Ni2FeGe (P21/m) by r2SCAN meta-GGA → magnetic moment per atom 0.00 μB per atom
half-Heusler BiCoHf (F-43m) by r2SCAN meta-GGA → Hf-projected ⟨ω_ph⟩ 124 1/cm, Co-projected ⟨ω_ph⟩ 213 1/cm, Bi-projected ⟨ω_ph⟩ 118 1/cm
trigonal C9CsNb18O6 (P-31m) by r2SCAN meta-GGA → formation energy from the elements -1.21 eV/atom
YCo(CN)6 (P63/mmc) by r2SCAN meta-GGA → √⟨u_c²⟩ of Y at 298 K 0.085 angstrom, rms displacement of Y perpendicular to c at 298 K 0.088 angstrom, √⟨u_c²⟩ of Co at 298 K 0.081 angstrom, rms displacement of Co perpendicular to c at 298 K 0.090 angstrom, √⟨u_c²⟩ of C at 298 K 0.113 angstrom, rms displacement of C perpendicular to c at 298 K 0.129 angstrom